{"formula": "Ba3 Fe1 O5", "sg": "Ibam, orthorhombic", "xc": "r²SCAN+U", "unit cell volume [Å³]": 624.2, "number of formula units Z": 4, "volume per atom [Å³]": 17.34}
{"formula": "Li2TlGaSe2Te2", "sg": "P1", "xc": "DFT (PBEsol)", "unit cell volume [Å³]": 446.4, "number of atoms in the cell": 16}
{"formula": "Ga1 Pd1 V6", "sg": "Pm3̄, cubic", "xc": "DFT (PBEsol)", "volume of the conventional unit cell (Z = 1) [Å³]": 106.3}
{"formula": "AgCu3S8", "sg": "C2/m", "xc": "r²SCAN+rVV10", "conventional cell volume [Å³]": 408.2, "number of formula units Z": 2}
{"formula": "B3 Mo1 Y1", "sg": "P2₁/m, monoclinic", "xc": "r2SCAN meta-GGA", "volume of the conventional unit cell [Å³]": 115.1, "number of formula units Z": 2, "volume per atom [Å³]": 11.51}
{"formula": "Cd1 Li5", "sg": "P6̄2m, hexagonal", "xc": "BEEF-vdW", "volume of the conventional unit cell (6 atoms) [Å³]": 112.7}
{"formula": "TaTiNb4Si4", "sg": "P4/m", "xc": "SevenNet-0 (machine-learned potential)", "conventional cell volume [Å³]": 159.3, "number of atoms in the cell": 10, "volume per atom [Å³]": 15.93}
{"formula": "La3ScPt4", "sg": "P4/mmm", "xc": "DFT (PBEsol)", "conventional cell volume (8 atoms) [Å³]": 174.0}
{"formula": "ordered Ba₀.₅Ca₀.₅Zn₂As₂", "sg": "Cmmm, orthorhombic", "xc": "SevenNet-0 (machine-learned potential)", "unit cell volume (20 atoms) [Å³]": 449.1}
{"formula": "Al3 Co1 Ti2", "sg": "R3̄m, rhombohedral", "xc": "DFT (PBEsol)", "cell volume (hexagonal axes, 18 atoms) [Å³]": 259.9}
{"formula": "Cu1 O2 Sn1", "sg": "Imma, orthorhombic", "xc": "HSE06+D3", "remark": "not the ground state", "cell volume V [Å³]": 275.6, "number of formula units Z": 4}
{"formula": "RhNiCuZn", "sg": "F-43m", "xc": "MACE-MPA-0 (machine-learned potential)", "volume of the unit cell [Å³]": 204.3, "number of atoms in the cell": 16}
{"formula": "Ca1 Cu2 S1 Si1 Te3", "sg": "Cm, monoclinic", "xc": "r²SCAN+rVV10", "conventional cell volume [Å³]": 411.7, "number of formula units Z": 2, "volume per atom [Å³]": 25.73}
{"formula": "B1 tantalum monocarbide", "xc": "rSCAN", "unit cell volume [Å³]": 88.65, "number of atoms in the cell": 8, "volume per atom [Å³]": 11.08}
{"formula": "2H-copper scandium oxide", "xc": "r²SCAN+U", "conventional cell volume (Z = 2) [Å³]": 102.0}
{"formula": "Ag1 Mg1 Sr2", "sg": "P4/mmm, tetragonal", "xc": "SG4", "conventional cell volume [Å³]": 128.2, "number of formula units Z": 1}
{"formula": "ε-dititanium nitride", "sg": "P4₂/mnm, tetragonal", "xc": "SevenNet-l3i5 (machine-learned potential)", "cell volume [Å³]": 74.69, "number of atoms in the cell": 6}
{"formula": "KCN₂H", "sg": "Cm, monoclinic", "xc": "r2SCAN meta-GGA", "cell volume (Z = 2) [Å³]": 164.8}
{"formula": "Al1 Bi1 La2 O6", "sg": "R3̄, rhombohedral", "xc": "MACE-MPA-0 (machine-learned potential)", "unit cell volume (hexagonal axes, 30 atoms) [Å³]": 420.7}
{"formula": "ordered GeS₀.₅Te₀.₅", "sg": "R3̄m, rhombohedral", "xc": "DFT (PBEsol)", "cell volume V (hexagonal axes) [Å³]": 266.5, "number of atoms in the cell": 12}
{"formula": "P6 Pr2 Sr3 U1", "sg": "C2/m, monoclinic", "xc": "r²SCAN+rVV10", "conventional cell volume [Å³]": 638.2, "number of atoms in the cell": 24, "volume per atom [Å³]": 26.59}
{"formula": "boron monoselenide", "sg": "R3̄m, rhombohedral", "xc": "r2SCAN meta-GGA", "unit-cell volume (hexagonal axes) [Å³]": 205.4, "number of formula units Z": 6}
{"formula": "titanium orthosilicate", "sg": "P321, trigonal", "xc": "DFT (PBEsol)", "unit-cell volume (12 atoms) [Å³]": 227.6}
{"formula": "krypton", "sg": "P6₃/mmc, hexagonal", "xc": "r²SCAN+D4", "conventional cell volume [Å³]": 93.55, "number of atoms in the cell": 2}
{"formula": "scandium sesquiselenide", "sg": "C2/m, monoclinic", "xc": "r2SCAN meta-GGA", "cell volume V (20 atoms) [Å³]": 483.6}
{"formula": "L10 AuCu", "sg": "P4/mmm, tetragonal", "xc": "MACE-MPA-0 (machine-learned potential)", "conventional cell volume [Å³]": 30.21, "number of atoms in the cell": 2}
{"formula": "Cd1 Li1 Na1 S3 Se1 Sn1", "sg": "P1, triclinic", "xc": "PBEsol+D3", "unit cell volume [Å³]": 195.3, "number of atoms in the cell": 8}
{"formula": "rorisite (CaFCl)", "xc": "r2SCAN meta-GGA", "cell volume V (Z = 2) [Å³]": 103.0}
{"formula": "platinum monogermanide", "sg": "P2₁3, cubic", "xc": "PET-OMAD-S (machine-learned potential)", "cell volume V (8 atoms) [Å³]": 127.8, "volume per atom [Å³]": 15.97}
{"formula": "Mo1 Re1 Se4", "sg": "P6̄m2, hexagonal", "xc": "rVV10", "volume of the conventional unit cell [Å³]": 127.9, "number of formula units Z": 1}
{"formula": "Cd1 Ga1 P1 Se1", "sg": "R3m, rhombohedral", "xc": "AM05", "volume of the unit cell (hexagonal axes) [Å³]": 287.2, "number of formula units Z": 3}
{"formula": "Fe3 O24 P6 Sb1 Sr2", "sg": "R3, rhombohedral", "xc": "r²SCAN+U", "unit cell volume (hexagonal axes) [Å³]": 1376, "number of atoms in the cell": 108}